DFT results

1. SnAl2MgN4 (space group I-42m, No. 121): r²SCAN unit cell volume 192.2 Å³, number of atoms in the cell 16
2. Al7Be2Pt6 (space group P-3m1, No. 164): r²SCAN unit cell volume 227.6 Å³, number of formula units Z 1
3. Pd2TeSe (space group P-6m2, No. 187): PBEsol unit cell volume 77.90 Å³, number of formula units Z 1
4. C14H6Cl2F4N6 (space group P21/c): r2SCAN+rVV10 unit cell volume (Z = 2) 711.7 Å³, volume per atom 11.12 Å³
5. SnHfSi2O8 (space group P2/m): N12 unit cell volume 117.5 Å³, number of formula units Z 1
6. millerite (NiS): revTPSS unit cell volume (hexagonal axes, 18 atoms) 241.4 Å³
7. V2UAg2Se6 (space group C2/m, No. 12): r²SCAN unit cell volume 508.6 Å³, number of formula units Z 2
8. Sc2Gd2SrO7 (space group I4/mmm, No. 139): PBE+U unit cell volume (24 atoms) 334.3 Å³
9. MgNi3S4 (space group P-43m): r2SCAN+rVV10 unit cell volume (8 atoms) 134.2 Å³
10. Ti3NbHf2C6 (space group C2/m, No. 12): r²SCAN unit cell volume 266.8 Å³, number of formula units Z 2
11. Pd2Pt2Fe3Mn (space group Pmmm, No. 47): PET-OMat-S (machine-learned potential) unit cell volume 112.5 Å³, number of formula units Z 1, volume per atom 14.06 Å³
12. ZrDySb (space group I4/mmm, No. 139): r2SCAN+rVV10 unit cell volume 298.9 Å³, number of atoms in the cell 12, volume per atom 24.91 Å³